Simulation summary

Q: What does r2SCAN+rVV10 give for trigonal Sc2Ag3YS6 in P-31m?
A: The V/N is 19.7 Å3/atom.